Formula	Symmetry	Functional	Absorption cross section per unit volume of a small sphere in water from 400 to 700 nm [μm²/μm³]	Absorption cross section per unit volume of a small sphere in water from 700 to 1350 nm [μm²/μm³]
PtZnSb	#216	DFT-r2SCAN	19	7.6
Y6IrZn5	Cmmm	DFT-r2SCAN	17	7.2